DFT results

[r2SCAN+rVV10] CaLa2ZrAs4 (space group P2/m): hull distance = 65 meV per atom, atomization energy per atom = 5.17 eV per atom, DOS at the Fermi level = 0.12 per eV per atom, γ_band = 2.32 mJ/(mol K²), crystal density = 5.69 g/cm^3
[r2SCAN meta-GGA] monoclinic Al2Ag2Mg (space group C2/m): hull distance = 54 meV per atom, atomization energy per atom = 3.00 eV per atom, DOS at the Fermi level = 0.24 per eV per atom, γ_band = 2.85 mJ/(mol K²), crystal density = 5.61 g/cm^3
[r2SCAN meta-GGA] CaLaNiGa (space group Amm2): hull distance = 97 meV per atom, atomization energy per atom = 3.74 eV per atom, DOS at the Fermi level = 0.76 per eV per atom, γ_band = 7.20 mJ/(mol K²), crystal density = 5.17 g/cm^3
[r2SCAN meta-GGA] Sr2Au2In3 (space group C2/m): hull distance = 76 meV per atom, atomization energy per atom = 3.13 eV per atom, DOS at the Fermi level = 0.52 per eV per atom, γ_band = 8.54 mJ/(mol K²), crystal density = 8.21 g/cm^3, formation energy E_f calculated with spin–orbit coupling (SOC) = -0.618 eV per atom